We ran PBE+U on orthorhombic CsRbVF7 (space group Pmmn) and found that its volume of the unit cell (20 atoms) is 391.8 Å³.

We ran DFT (r2SCAN) on Ag2SO2 (space group P213) and found that its volume of the unit cell (40 atoms) is 613.6 Å³.